Simulation summary

Crystal; Symmetry; Method; Result
NiBrI; No. 160; DFT-LDA; magnetic moment 0.00 μB/formula unit
Al2Ca2SiO7; No. 4; DFT (r2SCAN); magnetic moment 0.00 μB/formula unit
Tc2LiBr8; No. 1; r2SCAN+rVV10; net moment 0.00 μB/formula unit
La4NaK3O8; No. 166; DFT (r2SCAN); magnetic moment per formula unit 0.00 μB
SiBAsO6; No. 1; r2SCAN+rVV10; total magnetic moment 0.00 μB per formula unit
Fe3Mn2Mg5H20; No. 146; DFT (r2SCAN); total magnetic moment per formula unit 5.00 μB
Sr2ZnGeS5; P21/c; DFT (r2SCAN); magnetic moment 0.00 μB per formula unit
Rh3ZnAl2; P-3m1; DFT (r2SCAN); magnetic moment 0.00 μB per formula unit